Task: estimate the r²SCAN result for BaNiGa4 in Pmma.
Answer: imaginary dielectric function ε2 (interband only) at 3 eV 15 and imaginary dielectric function ε2 (interband only) at 5 eV 8.0

Q: What does r²SCAN give for the yttrium palladium germanide YPd4Ge12 in Im-3, cubic?
A: The imaginary dielectric function ε2 (interband only) at 0.5 eV is 98, the imaginary dielectric function ε2 (interband only) at 0.75 eV is 70, the imaginary dielectric function ε2 (interband only) at 1 eV is 55, the imaginary dielectric function ε2 (interband only) at 1.25 eV is 36, the imaginary dielectric function ε2 (interband only) at 1.5 eV is 28 and the imaginary dielectric function ε2 (interband only) at 2 eV is 24.

Task: estimate the r²SCAN result for Au2In3Sn in R3m.
Answer: imaginary dielectric function ε2 (interband only) at 3 eV 9.1 and imaginary dielectric function ε2 (interband only) at 5 eV 3.5

Task: estimate the r²SCAN result for the vanadium chromium iron germanide VCrFeGe in F-43m, cubic.
Answer: imaginary dielectric function ε2 (interband only) at 0.5 eV 16, imaginary dielectric function ε2 (interband only) at 0.75 eV 22, imaginary dielectric function ε2 (interband only) at 1 eV 30, imaginary dielectric function ε2 (interband only) at 1.25 eV 18, imaginary dielectric function ε2 (interband only) at 1.5 eV 15 and imaginary dielectric function ε2 (interband only) at 2 eV 31

Q: What does r²SCAN give for BaIr6Al12 intermetallic in R-3m, rhombohedral?
A: The imaginary dielectric function ε2 (interband only) at 0.5 eV is 55, the imaginary dielectric function ε2 (interband only) at 0.75 eV is 37, the imaginary dielectric function ε2 (interband only) at 1 eV is 29, the imaginary dielectric function ε2 (interband only) at 1.25 eV is 17, the imaginary dielectric function ε2 (interband only) at 1.5 eV is 11 and the imaginary dielectric function ε2 (interband only) at 2 eV is 11.

Task: estimate the r²SCAN result for SrMgAg4Sn2 intermetallic in R-3m, rhombohedral.
Answer: imaginary dielectric function ε2 (interband only) at 0.5 eV 27, imaginary dielectric function ε2 (interband only) at 0.75 eV 22, imaginary dielectric function ε2 (interband only) at 1 eV 32, imaginary dielectric function ε2 (interband only) at 1.25 eV 33, imaginary dielectric function ε2 (interband only) at 1.5 eV 25 and imaginary dielectric function ε2 (interband only) at 2 eV 21

Task: estimate the r²SCAN result for the calcium platinum phosphide Ca2Pt6P in C2/m, monoclinic.
Answer: imaginary dielectric function ε2 (interband only) at 0.5 eV 40, imaginary dielectric function ε2 (interband only) at 0.75 eV 43, imaginary dielectric function ε2 (interband only) at 1 eV 35, imaginary dielectric function ε2 (interband only) at 1.25 eV 40, imaginary dielectric function ε2 (interband only) at 1.5 eV 35 and imaginary dielectric function ε2 (interband only) at 2 eV 18

Task: estimate the r²SCAN result for Pd4Pt4Sn intermetallic in I4/mmm, tetragonal.
Answer: imaginary dielectric function ε2 (interband only) at 3 eV 11 and imaginary dielectric function ε2 (interband only) at 5 eV 5.0

Q: What does r²SCAN give for the barium palladium silicide BaPd2Si in Cmcm, orthorhombic?
A: The imaginary dielectric function ε2 (interband only) at 0.5 eV is 39, the imaginary dielectric function ε2 (interband only) at 0.75 eV is 17, the imaginary dielectric function ε2 (interband only) at 1 eV is 17, the imaginary dielectric function ε2 (interband only) at 1.25 eV is 18, the imaginary dielectric function ε2 (interband only) at 1.5 eV is 15 and the imaginary dielectric function ε2 (interband only) at 2 eV is 11.

Q: What does r²SCAN give for the strontium copper gallium germanide Sr2Cu3Ga4Ge in P-4m2, tetragonal?
A: The imaginary dielectric function ε2 (interband only) at 3 eV is 11 and the imaginary dielectric function ε2 (interband only) at 5 eV is 6.0.

Task: estimate the r²SCAN result for TaVPt2 intermetallic in P4/mmm, tetragonal.
Answer: imaginary dielectric function ε2 (interband only) at 3 eV 17 and imaginary dielectric function ε2 (interband only) at 5 eV 11

Q: What does r²SCAN give for TaRh2Cu intermetallic in Fm-3m, cubic?
A: The imaginary dielectric function ε2 (interband only) at 0.5 eV is 37, the imaginary dielectric function ε2 (interband only) at 0.75 eV is 44, the imaginary dielectric function ε2 (interband only) at 1 eV is 49, the imaginary dielectric function ε2 (interband only) at 1.25 eV is 44, the imaginary dielectric function ε2 (interband only) at 1.5 eV is 36 and the imaginary dielectric function ε2 (interband only) at 2 eV is 12.

Task: estimate the r²SCAN+rVV10 result for the bismuth indium sulfide BiInS2 in R-3m, rhombohedral.
Answer: imaginary dielectric function ε2 (interband only) at 3 eV 13 and imaginary dielectric function ε2 (interband only) at 5 eV 5.9

Q: What does r²SCAN give for the titanium tantalum phosphide TiTaP in Pnma, orthorhombic?
A: The imaginary dielectric function ε2 (interband only) at 0.5 eV is 66, the imaginary dielectric function ε2 (interband only) at 0.75 eV is 45, the imaginary dielectric function ε2 (interband only) at 1 eV is 34, the imaginary dielectric function ε2 (interband only) at 1.25 eV is 30, the imaginary dielectric function ε2 (interband only) at 1.5 eV is 29 and the imaginary dielectric function ε2 (interband only) at 2 eV is 25.

Q: What does r²SCAN+rVV10 give for Ag2AuSbTe4 in P2/m, monoclinic?
A: The imaginary dielectric function ε2 (interband only) at 3 eV is 13 and the imaginary dielectric function ε2 (interband only) at 5 eV is 4.5.

Q: What does r²SCAN+rVV10 give for Sr2IrSi in R3m?
A: The imaginary dielectric function ε2 (interband only) at 0.5 eV is 39, the imaginary dielectric function ε2 (interband only) at 0.75 eV is 16, the imaginary dielectric function ε2 (interband only) at 1 eV is 8.2, the imaginary dielectric function ε2 (interband only) at 1.25 eV is 6.0, the imaginary dielectric function ε2 (interband only) at 1.5 eV is 8.3 and the imaginary dielectric function ε2 (interband only) at 2 eV is 9.2.

Q: What does r²SCAN give for Ho4RhCd intermetallic in F-43m, cubic?
A: The imaginary dielectric function ε2 (interband only) at 3 eV is 13 and the imaginary dielectric function ε2 (interband only) at 5 eV is 5.6.

Q: What does r²SCAN give for InMo6S8 in R-3?
A: The imaginary dielectric function ε2 (interband only) at 0.5 eV is 20, the imaginary dielectric function ε2 (interband only) at 0.75 eV is 24, the imaginary dielectric function ε2 (interband only) at 1 eV is 13, the imaginary dielectric function ε2 (interband only) at 1.25 eV is 7.9, the imaginary dielectric function ε2 (interband only) at 1.5 eV is 7.4 and the imaginary dielectric function ε2 (interband only) at 2 eV is 12.

Q: What does r²SCAN give for the calcium copper zinc silicide CaCuZnSi2 in I-4m2, tetragonal?
A: The imaginary dielectric function ε2 (interband only) at 0.5 eV is 8.3, the imaginary dielectric function ε2 (interband only) at 0.75 eV is 7.8, the imaginary dielectric function ε2 (interband only) at 1 eV is 10, the imaginary dielectric function ε2 (interband only) at 1.25 eV is 9.3, the imaginary dielectric function ε2 (interband only) at 1.5 eV is 13 and the imaginary dielectric function ε2 (interband only) at 2 eV is 15.

Q: What does r²SCAN give for Sc5IrAu2 intermetallic in Pbam, orthorhombic?
A: The imaginary dielectric function ε2 (interband only) at 3 eV is 11 and the imaginary dielectric function ε2 (interband only) at 5 eV is 7.5.

Task: estimate the r²SCAN result for Y8As3PSe4 in R-3m, rhombohedral.
Answer: imaginary dielectric function ε2 (interband only) at 0.5 eV 3.3, imaginary dielectric function ε2 (interband only) at 0.75 eV 4.7, imaginary dielectric function ε2 (interband only) at 1 eV 5.5, imaginary dielectric function ε2 (interband only) at 1.25 eV 2.4, imaginary dielectric function ε2 (interband only) at 1.5 eV 1.4 and imaginary dielectric function ε2 (interband only) at 2 eV 0.93

Q: What does r²SCAN give for ZnIn in Pm-3m?
A: The imaginary dielectric function ε2 (interband only) at 3 eV is 0.98 and the imaginary dielectric function ε2 (interband only) at 5 eV is 0.25.

Q: What does r²SCAN give for La2AlSn8 intermetallic in P4/mmm, tetragonal?
A: The imaginary dielectric function ε2 (interband only) at 3 eV is 12 and the imaginary dielectric function ε2 (interband only) at 5 eV is 5.5.

Q: What does r²SCAN give for ZrCoPtZn intermetallic in F-43m, cubic?
A: The imaginary dielectric function ε2 (interband only) at 3 eV is 16 and the imaginary dielectric function ε2 (interband only) at 5 eV is 10.